Simulation summary

Q: What does r2SCAN+U give for sodium chromium diphosphate (space group P2<sub>1</sub>/c)?
A: The Cr 3d PDOS per atom integrated over occupied states is 4.0, the mean energy of the filled chromium 3d states measured from the valence band edge is -2.18 eV, the P 3p PDOS per atom integrated over occupied states is 1.1, the mean energy of the filled phosphorus 3p states measured from the valence band edge is -5.96 eV, the O 2p PDOS per atom integrated over occupied states is 5.0 and the mean energy of the filled oxygen 2p states measured from the valence band edge is -3.63 eV.

Task: estimate the r2SCAN+rVV10 result for thiourea phase I (thiocarbamide).
Answer: S 3p PDOS per atom integrated over occupied states 4.5 and mean energy of the filled sulfur 3p states measured from the valence band edge -1.52 eV

Task: estimate the r2SCAN result for LaZnAl<sub>2</sub> (space group Pnma).
Answer: La 5d PDOS per atom integrated over occupied states 2.3, mean energy of the filled lanthanum 5d states measured from the Fermi level -1.69 eV, La 4f PDOS per atom integrated over occupied states 0.1, mean energy of the filled lanthanum 4f states measured from the Fermi level -1.27 eV, Zn 3d PDOS per atom integrated over occupied states 9.9 and mean energy of the filled zinc 3d states measured from the Fermi level -7.43 eV

Q: What does r2SCAN+U give for strontium nickel tungstate (space group C2/m)?
A: The Ni 3d PDOS per atom integrated over occupied states is 8.2, the mean energy of the filled nickel 3d states measured from the valence band edge is -2.31 eV, the W 5d PDOS per atom integrated over occupied states is 3.0, the mean energy of the filled tungsten 5d states measured from the valence band edge is -4.35 eV, the O 2p PDOS per atom integrated over occupied states is 5.1 and the mean energy of the filled oxygen 2p states measured from the valence band edge is -2.34 eV.

Task: estimate the r2SCAN result for Nb<sub>2</sub>Ir<sub>2</sub>InSb (space group I-42d).
Answer: In 5p PDOS per atom integrated over occupied states 2.4, mean energy of the filled indium 5p states measured from the valence band edge -2.51 eV, Sb 5s PDOS per atom integrated over occupied states 1.5, mean energy of the filled antimony 5s states measured from the valence band edge -10.52 eV, Sb 5p PDOS per atom integrated over occupied states 3.4 and mean energy of the filled antimony 5p states measured from the valence band edge -4.08 eV

Q: What does r2SCAN give for MnSbSe (space group P2<sub>1</sub>/c)?
A: The Mn 3d PDOS per atom integrated over occupied states is 5.4, the mean energy of the filled manganese 3d states measured from the Fermi level is -3.71 eV, the Sb 5s PDOS per atom integrated over occupied states is 1.8, the mean energy of the filled antimony 5s states measured from the Fermi level is -9.34 eV, the Sb 5p PDOS per atom integrated over occupied states is 3.4 and the mean energy of the filled antimony 5p states measured from the Fermi level is -3.08 eV.

Task: estimate the r2SCAN result for MgIn<sub>12</sub>Ga<sub>6</sub> (space group R-3).
Answer: Ga 4p PDOS per atom integrated over occupied states 2.0 and mean energy of the filled gallium 4p states measured from the Fermi level -3.58 eV

Q: What does r2SCAN give for MnFeCrSe<sub>4</sub> (space group P4<sub>1</sub>22)?
A: The Se 4p PDOS per atom integrated over occupied states is 4.8 and the mean energy of the filled selenium 4p states measured from the Fermi level is -3.34 eV.